SrFePuN3 in P21/m was studied in DFT (r2SCAN), where its distance to the next valence band of its spin equals 0.13 eV.

TlAgPuCl5 in C2/c was studied in r2SCAN+rVV10, where its distance to the next valence band of its spin equals 0.00 eV and its distance to the valence top of the other spin equals 1.39 eV.

F8 In2 K1 W1 in C2/m, No. 12 was studied in r2SCAN+U, where its distance to the next valence band of its spin equals 1.05 eV.

Within DFT (r2SCAN), Cl1 F5 Rb2 Tc1 in I4mm, No. 107 is found to have a distance to the next valence band of its spin of 0.00 eV.